Calculated properties

Crystal  Symmetry  Functional  Unit cell volume [Å³]  Number of formula units Z
tetragonal Li2BeGeSe4  #82  r²SCAN  346.4  2